## hafnium osmium silicide (Hf2OsSi2) (C2/m, no. 12), (20-1) face
r2SCAN meta-GGA results
surface energy per unit area: 1.80 J m-2

## rubidium sodium zinc sulfide (RbNaZnS2) (C2/c, no. 15), strained +5.4% in shear between [010] and [100]
DFT (PBEsol) results
lowest optical phonon frequency at Γ (imaginary shown as negative): 41.57 cm⁻¹
ε∞ (isotropic average): 4.124
static refractive index n(0) averaged over directions: 2.031

## mercury beryllium telluride (Hg3BeTe4) (I-42m, no. 121), mobile holes (h⁺)
HSE06 + SOC results
absolute Seebeck coefficient S(T = 300 K) at doping level N = 1e+18 cm⁻³: 387 μV/K
absolute Seebeck coefficient S(T = 300 K) at doping level N = 1e+19 cm⁻³: 221 μV/K
absolute Seebeck coefficient S(T = 300 K) at doping level N = 1e+20 cm⁻³: 93 μV/K
absolute Seebeck coefficient S(T = 300 K) at doping level N = 1e+21 cm⁻³: 25 μV/K

## melt-quenched amorphous O75W25, sodium interstitial (Na_i), site-averaged value, EF = Ev, μ(Na) = E(bcc Na) per atom
r2SCAN meta-GGA results
remark: the same calculation in HSE06 failed its lab check; a learned potential made the glass
defect formation enthalpy in charge state +1: -5.57 eV
defect formation enthalpy in charge state 0: -3.03 eV

## Zr4N (Pm-3m)
HSE06 hybrid DFT results
DOS within ~0.4 eV of EF: 0.684 states/eV per atom

## wurtz-stannite Cu2ZnSiS4, -0.75% (001) biaxial strain
HSE06 hybrid DFT results
calculated Eg: 2.74 eV
experiment: unstrained Cu2ZnSiS4 (wurtz-stannite, Pmn21): band gap 3.1 eV (indirect, E parallel to c, extrapolated to 0 K)

## copper zinc germanide (Cu4Zn2Ge) (Cmmm, no. 65)
r2SCAN meta-GGA results
atomic volume: 13.4 A^3/atom

## cesium thorium fluoride (Cs3ThF7) (Cm, no. 8)
r2SCAN meta-GGA results
average Cs Bader charge: 0.92 e
average Th Bader charge: 2.99 e
average F Bader charge: -0.82 e

## vanadium nickel arsenide (VNiAs2) (Pnma, no. 62)
r2SCAN meta-GGA results
real part of the relative permittivity at 633 nm: 8.5
imaginary permittivity ε″ at 633 nm: 21

## melt-quenched amorphous S43Ge29Sb28
r2SCAN with HSE06's shift results
remark: a learned potential made the glass
index of refraction at 1550 nm: 3.885

## monoclinic Sr2Ru3O10 (110)/rhombohedral RbNdS2 (10-14) contact
r2SCAN+rVV10 with HSE06 band edges results
remark: this method failed a lab check: a barrier's change between two metals on one substrate; 4f levels left out
Schottky barrier height for electrons: 2.43 eV
Schottky barrier height for holes: 0.65 eV

## zinc tin arsenide (ZnSnAs2) (P-4m2, no. 115)
r2SCAN + SOC results
valence-band spin splitting: 0.00 meV
valence-band spin-splitting constant: 0.83 eV Å
conduction-electron spin splitting: 0.00 meV
spin-splitting strength α in the conduction band: 0.74 eV Å

## zirconium tantalum germanide (Zr5TaGe4) (P4/m, no. 83), +1% (001) biaxial strain
r2SCAN meta-GGA results
atomic volume: 19.1 A^3/atom

## Ta2Nb4CN2 (C2, no. 5)
r2SCAN meta-GGA results
resistivity ρ at 300 K: 24.0 μΩ cm

## NiWO4 (P2/c), double counting: following, bands: pbesol, kelvin: 600, wavelength: 633
PBEsol+DMFT at 600 K with no U on the anions, paramagnetic, at long wavelengths results
n(ω→0) from DMFT: 2.446

## LaYAg2Sn2 (P3m1)
r2SCAN meta-GGA results
electric field gradient Vzz at La: -1.65 ×10²¹ V/m²
La quadrupolar asymmetry parameter ηQ: 0.00
La NQCC (absolute value): 8.22 MHz
highest pure quadrupole resonance frequency of lanthanum: 1.76 MHz
electric field gradient Vzz at Y: -1.01 ×10²¹ V/m²
Y quadrupolar asymmetry parameter ηQ: 0.00

## AgCuSe (Cmcm)
r2SCAN meta-GGA results
Ag-projected ⟨ωph⟩: 71 cm⁻¹
Cu-projected ⟨ωph⟩: 116 cm⁻¹
Se-projected ⟨ωph⟩: 152 cm⁻¹

## ordered Hg0.5Cd0.5Se0.5S0.5 (R3m, no. 160), mobile holes (h⁺)
HSE06 + SOC results
maximum PF/τ at 300 K with a Seebeck coefficient of at least 100 μV/K in magnitude: 4.7 ×10¹⁰ W/(m K² s)

## HCoOCl (P63mc, no. 186), (11-20) face, film 4.9 angstroms in thickness
HSE06 hybrid DFT results
surface energy per unit area: 0.30 J m-2

## rubidium lithium tin oxide (Rb2Li2SnO4) (C2/m, no. 12)
r2SCAN shifted to the HSE06 gap results
589 nm refractive index for polarization 5° off the c-axis: 1.80
589 nm index of refraction with vibration direction approximately normal to (100): 1.83
refractive index along the b axis at 589 nm: 1.83

## Bi2Ge2Se5 (P-3m1, no. 164)
r2SCAN+rVV10 results
C11: 97.5 GPa
C12: 23.6 GPa
C13: 22.9 GPa
C33: 48.8 GPa
C44: 24.2 GPa
C14: -10.7 GPa

## Ba-Mg-Ag-Zn compound Ba2MgAg3Zn4 (P-4m2, no. 115)
r2SCAN meta-GGA results
plasma energy ħω_p: 4.51 eV
rms band velocity at the Fermi level: 6.14 ×10⁵ m/s
product of electrical resistivity ρ and carrier mean free path λ: 15.9 ×10⁻¹⁶ Ω m²
lowest plasma frequency ωp: 3.42 eV
maximum Drude plasma frequency: 4.97 eV
electrical resistivity times electron mean free path (ρ·λ) for transport along the best axis: 13.2 ×10⁻¹⁶ Ω m²

## sodium chromium chloride (Na3CrCl6) (P-31c, no. 163)
r2SCAN+U results
basal-plane hole effective mass: 11 mₑ
hole effective mass along c: 16 mₑ

## Rb2InPuO6 (Fm-3m)
HSE06 hybrid DFT results
calculated smallest valence-to-conduction band separation at the same k-point: 2.62 eV

## BaIn2(P2O7)2 (C2/c, no. 15)
r2SCAN meta-GGA results
hydrostatic bulk modulus: 55.0 GPa

## Y2Co3Ga4 (Fmmm)
r2SCAN meta-GGA results
DOS at EF: 0.51 per eV per atom

## Y4TiO4Se4 (C2/m, no. 12)
r2SCAN + SOC results
remark: The undoped crystal's own electrons and holes change the coefficient by 10 μV/K or more up to 10¹⁸ per cm³ at 600 K and up to 10²⁰ at 900 K, and the second set's often at heavier doping and lower temperature too. Those values, of which some even have their sign reversed, hang on the gap, and on giving electrons and holes the same relaxation time. r2SCAN usually makes a gap too narrow. HSE06 gives these bands a gap of 1.18 eV
Seebeck coefficient S of the undoped material at 300 K: -116 μV/K
Seebeck coefficient S of the undoped material at 600 K: -161 μV/K
Seebeck coefficient S of the undoped material at 900 K: -146 μV/K

## Sc-Pd-Cu-Al compound Sc6Pd6CuAl16 (Fm-3m, no. 225)
r2SCAN meta-GGA results
K0: 113 GPa

## TiSn7O16 (Immm), Nd on Sn's site, site 4i at 0 0 0.25
r2SCAN with HSE06 band edges results
remark: further charges may be stable
zero-phonon line (ZPL) for electron capture at q = 0: 2.62 eV
Franck-Condon shift dFC for capture of an electron by a center of charge 0: 0.99 eV
avg. phonon energy (e⁻ capture at q = 0): 52 meV
lower-bound Huang-Rhys factor for capture of an electron by the defect with charge 0: 19.2
classical barrier for nonradiative electron capture in the 0 charge state: 0.67 eV
peak emission energy Eem for electron capture at charge 0 (if radiative): 1.63 eV

## lithium copper arsenide (Li2CuAs) (P63/mmc, no. 194), (10-10) face, terminated by half a plane of Cu over Li2As
r2SCAN meta-GGA results
WF: 3.20 eV

## Pa-Sc-Fe compound PaSc2Fe2 (Immm, no. 71)
r2SCAN meta-GGA results
electric field gradient Vzz at Sc: 1.99 ×10²¹ V/m²
Sc quadrupolar asymmetry parameter ηQ: 0.64
Sc NQCC (absolute value): 10.6 MHz
highest pure quadrupole resonance frequency of scandium: 2.17 MHz
electric field gradient Vzz at Fe: 3.17 ×10²¹ V/m²
Fe quadrupolar asymmetry parameter ηQ: 0.49

## MgInSi (P21/m)
r2SCAN meta-GGA results
average Mg Bader charge: 1.56 e
average In Bader charge: -0.48 e
average Si Bader charge: -1.08 e